Computed values

1. F1 Mn1 O3 Sr2 (space group #129): r2SCAN+U energy of formation -3.01 eV per atom
2. Ag1 Mg1 Zr4 (space group #123): SevenNet-l3i5 (machine-learned potential) energy of formation -0.05 eV per atom